At the r2SCAN+U level, WTc2O6 [P42/mnm] shows an elastic shear modulus of 87 GPa and a Young's modulus E of 234 GPa.
At the r²SCAN level, ordered Mg0.75Zn0.25S [P-43m] shows an elastic shear modulus of 24 GPa and a Young's modulus E of 63 GPa.